trigonal ordered Ga0.5Al0.5Te0.5S0.5 [#156]
functional: M06-SX
calculated bandgap: 1.7 eV

monoclinic FeScSb2O6 [#14]
functional: r²SCAN+U+rVV10
calculated smallest direct gap: 2.13 eV

Fe3Co3Pt2Ni2 [P4mm], (110) surface, 3.9 Å film
functional: r2SCAN meta-GGA
density of electronic states g(E) within roughly 0.2 eV on either side of the Fermi level: 0.703 states/eV per atom
spin polarization ratio near the Fermi energy: -52.87 %
highest spin moment of any atom: 3.225 μB

trigonal HfZr2Se6 [#162]
functional: r²SCAN+D3(BJ)
mean atomic volume: 25 Å^3/atom

Ba3Sc2WO9 [P-3m1], (01-11) surface, ending in Sc2WO6 over O, from the bulk band edges
functional: r2SCAN meta-GGA
surface electron affinity (EA): 3.1 eV

monoclinic Ni6Ag2CoCu3Sn4 [#8]
functional: PET-OMat-S (machine-learned potential)
compression modulus: 131 GPa

ζ-Nb2O5, T = 600 K
functional: r2SCAN meta-GGA
size of cubic forces relative to harmonic forces in per cent for classical thermal motion: 20
four-phonon percentage of the total scattering rate of heat-carrying phonons: 10
wave-like tunneling share of κ_L in percent: 22

tetragonal AgAlGeS4 [#82]
functional: DFT-LDA
heat of formation: -0.7 eV atom⁻¹

hexagonal LiYGa4 [#187], (10-11) face, top layer Ga, then YGa
functional: r2SCAN meta-GGA
work function: 3.9 eV

Pd7Ga2Sn [I4/mmm]
functional: r2SCAN meta-GGA
ε_1 at 633 nm: -5.5
imaginary relative permittivity (2nk) at 633 nm: 18

rhombohedral La2IrCl [#166]
functional: r²SCAN+rVV10
ε_1 at 633 nm: 2.1
imaginary relative permittivity (2nk) at 633 nm: 6.1

L21 Cu2MnIn
functional: r2SCAN meta-GGA
mass density: 8.39 g/cm³
energy relative to competing phases: 25 meV per atom
cohesive energy: 3.41 eV atom⁻¹
DOS at E_F: 0.34 per eV per atom
experiment: density 8.24 g/cm³ (Heusler)